First-principles data

Formula; Space group; Functional; Calculated energy band gap [eV]
CaSnF₅; P1̄, triclinic; HSE06; 4.28